Simulation summary

[r2SCAN with hybrid band edges] Si–a-Sc₀.₇Ta₀.₃O₁.₈ interface (remark: a learned potential made the glass; this method failed its lab check): conduction-band offset (insulator minus the semiconductor) = 1.297 eV, valence-band offset (semiconductor minus the insulator) = 3.435 eV
[r2SCAN with HSE06 band edges] ZrZn/4H-SiC(0001̄) stack (remark: this method failed its lab check): n-type Schottky barrier = 1.64 eV, p-type Schottky barrier = 1.50 eV
[r2SCAN with HSE06 band edges] Cu/CdS(0001) stack (remark: this method failed a lab check: a barrier's change between two contacts on one III–V crystal; this method failed a lab check: a barrier's change between two nitrides or other such compounds on Si or Ge): n-type Schottky barrier = 0.36 eV, p-type Schottky barrier = 1.80 eV; vs experiment: Cu on CdS: Schottky barrier for electrons = 0.5 eV (typical value)
[r2SCAN with HSE06 band edges] Pd/Cd₂SeTe(110) stack (remark: this method failed a lab check: a barrier's change between two contacts on one III–V crystal; this method failed a lab check: a barrier's change between two nitrides or other such compounds on Si or Ge): n-type Schottky barrier = 0.06 eV, p-type Schottky barrier = 1.04 eV
[r2SCAN with HSE06 band edges] Zr2Si on Si(001), with segregated Pt (remark: this method failed its lab check): n-type Schottky barrier = 0.45 eV, p-type Schottky barrier = 0.67 eV
[r2SCAN with hybrid band edges] 1L WSe₂–a-Ga₂Sn₂O₇ interface (remark: a learned potential made the glass; this method failed its lab check): conduction-band offset (insulator minus the semiconductor) = -1.832 eV, valence-band offset (semiconductor minus the insulator) = 3.447 eV
[r2SCAN with HSE06 band edges] MgPd/Ge(111) stack (remark: this method failed its lab check): n-type Schottky barrier = 0.66 eV, p-type Schottky barrier = 0.00 eV
[r2SCAN+rVV10 with HSE06 band edges] Pt₃Sn(111)/1L phosphorene contact (remark: the sheet didn't stay whole; this method failed a lab check: a barrier's change between two contacts, against spectra): n-type Schottky barrier = 0.46 eV, p-type Schottky barrier = 1.058 eV
[r2SCAN with HSE06 band edges] ZrVSi/4H-SiC(0001̄) stack (remark: this method failed its lab check): n-type Schottky barrier = 2.04 eV, p-type Schottky barrier = 1.10 eV
[r2SCAN with hybrid band edges] 4H-SiC–a-Al₀.₉Sr₀.₁O₁.₄₅ interface (remark: a learned potential made the glass; this method failed a lab check: barrier for electrons): conduction-band offset (insulator minus the semiconductor) = 0.555 eV
[r2SCAN+rVV10 with HSE06 band edges] Ta₂Se₃(101̄)/InSb(100) interface (remark: this method failed a lab check: a barrier's change between two metals on one substrate): n-type Schottky barrier = 0.20 eV, p-type Schottky barrier = -0.11 eV
[r2SCAN+rVV10 with HSE06 band edges] Pd₃Te₂(021)/Li₂PdO₂(001) interface (remark: this method failed a lab check: a barrier's change between two metals on one substrate): n-type Schottky barrier = 1.65 eV, p-type Schottky barrier = 1.60 eV
[r2SCAN with HSE06 band edges] V on α-Ga2O3(11-20) (remark: this method failed its lab check): n-type Schottky barrier = -0.03 eV, p-type Schottky barrier = 4.66 eV
[r2SCAN+rVV10 with HSE06 band edges] Ru₄Si₃(001)/AlGaN₂(110) [wurtzite (10-10)] interface, fit 2 (remark: this method failed a lab check: a barrier's change between two metals on one substrate): n-type Schottky barrier = 1.71 eV, p-type Schottky barrier = 2.68 eV
[r2SCAN with HSE06 band edges] PdSn/O-terminated diamond(001) stack (remark: this method failed its lab check): n-type Schottky barrier = 2.89 eV, p-type Schottky barrier = 2.41 eV
[r2SCAN+rVV10 with HSE06 band edges] monolayer GeSe on Pt3Sn(111) (remark: the sheet didn't stay whole; this method failed a lab check: a barrier's change between two contacts, against spectra): n-type Schottky barrier = 1.23 eV, p-type Schottky barrier = 0.643 eV
[r2SCAN+rVV10 with HSE06 band edges] Fm-3m Fe3Al(111) on P63/mmc MoS2(0001) (remark: this method failed a lab check: a barrier's change between two metals on one substrate): n-type Schottky barrier = 0.607 eV, p-type Schottky barrier = 0.839 eV
[r2SCAN+rVV10 with HSE06 band edges] Zn(0001)/ilmenite-type CaSnO₃(0001) interface (remark: this method failed a lab check: a barrier's change between two metals on one substrate): n-type Schottky barrier = 1.39 eV, p-type Schottky barrier = 3.42 eV
[r2SCAN meta-GGA] interfacial phosphorus impurity on germanium lattice sites, Y₃Ge₅(0001) on Ge(111), 1.2×10¹⁴ atoms/cm² (remark: the Fermi level reaches a band edge; an idealized interface; this method failed its lab check): electron SBH = -0.12 eV, Schottky barrier height to p-type material, φBp = 0.48 eV
[r2SCAN+rVV10 with HSE06 band edges] NdSe(100)/triclinic HfZrO₄(101) [baddeleyite (-101)] interface (remark: this method failed a lab check: a barrier's change between two metals on one substrate; 4f levels left out): n-type Schottky barrier = 0.95 eV, p-type Schottky barrier = 4.42 eV
[r2SCAN+rVV10 with HSE06 band edges] monolayer phosphorene on Nb2CS2 (remark: this method failed a lab check: a barrier's change between two contacts, against spectra): n-type Schottky barrier = 1.30 eV, p-type Schottky barrier = 0.214 eV
[r2SCAN with HSE06 band edges] Ga/AlN(0001) stack (remark: this method failed its lab check): n-type Schottky barrier = 2.38 eV, p-type Schottky barrier = 3.23 eV
[r2SCAN with HSE06 band edges] Sr/SiGe(110) stack: n-type Schottky barrier = 0.674 eV, p-type Schottky barrier = 0.360 eV
[r2SCAN+rVV10 with HSE06 band edges] Hf₃Te₂(001)/BaHBr(001) interface (remark: this method failed a lab check: a barrier's change between two metals on one substrate): n-type Schottky barrier = 2.04 eV, p-type Schottky barrier = 2.04 eV